Computed values

* monoclinic WNiYbNaO6 (space group P21): r2SCAN+U distance to the next valence band of its spin 0.00 eV
* monoclinic ZnMn2(PO4)2·H2O (space group P21/c): r2SCAN+U distance to the next valence band of its spin 0.00 eV
* Cs2VBr4 (space group I4/mmm): r2SCAN+U+rVV10 distance to the next valence band of its spin 0.00 eV
* LiCrP2O7 (space group C2): r2SCAN+U distance to the next valence band of its spin 0.00 eV
* RbVS2 (space group C2/c): r2SCAN+rVV10 distance to the next valence band of its spin 0.00 eV
* triclinic lithium scandium titanium sulfide (Li3ScTi2S6) (space group P-1): r2SCAN distance to the next valence band of its spin 0.00 eV
* monoclinic lead cadmium manganese chloride (PbCd2MnCl8) (space group P2/m): r2SCAN+U+rVV10 distance to the next valence band of its spin 0.16 eV
* triclinic potassium thallium ruthenium bromide (K2TlRuBr6) (space group P-1): r2SCAN+rVV10 distance to the next valence band of its spin 0.05 eV